DFT results

## hexagonal FeB2 in P63/mmc
r2SCAN results
near-Fermi-level density of states (DOS, window half-width ≈ 0.2 eV): 0.418 states/eV per atom

## amorphous Ta0.6Hf0.4O2.3 on monolayer MoS2
r2SCAN with hybrid band edges results
remark: a learned potential made the glass; this method failed its lab check
conduction band offset (CBO, Ta0.6Hf0.4O2.3 minus MoS2): 1.571 eV
valence band offset (VBO, barrier for holes from MoS2 into Ta0.6Hf0.4O2.3): 1.972 eV

## orthorhombic TiSn7O16 in Immm, Sn vacancy (V_Sn), 4i, frac. coords. 0 0 0.25, growth conditions minimizing the defect's E_form
r2SCAN with HSE06 band edges results
formation energy at the VBM for charge state 0: 8.20 eV
formation energy at the VBM for charge state -1: 9.99 eV
formation energy at the VBM for charge state -3: 13.38 eV

## trigonal Rb2In2As2O7 in P-3m1
r2SCAN results
E_hull: 91 meV/atom
cohesive energy: 4.09 eV atom⁻¹
density: 3.96 g cm⁻³

## tetragonal BaTiO in P4/nmm
r2SCAN results
V/N: 25 Å³ per atom

## monoclinic LaIrZn11 in C2/m
r2SCAN results
theoretical band gap: 0.0 eV

## cubic NiPtAl2 in Fm-3m
rSCAN results
theoretical band gap: 0.0 eV

## tetragonal CuSc5Se4 in I4/m
r2SCAN results
total magnetic moment per atom: 0.0 μB per atom

## MoSi2-type Zr2Pd in I4/mmm
r2SCAN results
main component V_zz of the EFG tensor at Zr: 3.58 ×10²¹ V/m²
asymmetry parameter of the electric field gradient at Zr: 0.00
absolute value of the nuclear quadrupole coupling constant of zirconium: 15.2 MHz
highest NQR transition frequency for Zr: 4.56 MHz

## rhombohedral Ta3V8Ir in R3m
r2SCAN results
450 nm reflectance: 58 %
550 nm reflectance: 62 %
633 nm reflectance: 63 %
650 nm reflectance: 62 %

## Ru3Al2Sn in P4/mmm
r2SCAN results
average Ru Bader charge: -1.57 e
average Al Bader charge: 2.01 e
average Sn Bader charge: 0.69 e

## CuGa3Sb2Te2 in P-4m2
HSEsol results
V/N: 27 Å³ per atom